DFT results

At the r2SCAN+rVV10 level, CaFI on In2Se3-tet shows an adhesion energy of 10.2 meV/Å², a d_interlayer of 3.71 Å and an interface dipole potential step of -0.0485 eV.
According to r2SCAN+rVV10, monolayer MoSTe stacked on monolayer HfSe2 (remark: unreliable, as it has next to no gap) has an adhesion energy of 16.0 meV/Å² and a d_interlayer of 3.70 Å.